Calculated properties

At the DFT-r2SCAN level, the 3d core orbital of indium in YInO3 in P6_3cm (reference: indium, in space group 139) shows a binding energy E_B (E_VBM = 0) of 442.60 eV, a core-level shift of -1.30 eV, a core-level shift in the initial-state approximation of -3.01 eV and a core-level shift due to final-state effects of 1.71 eV.
According to DFT-r2SCAN, La3Y in C2/m has a worst-axis resistivity scaling figure of merit ρ_0 × λ of 22.5 ×10⁻¹⁶ Ω m².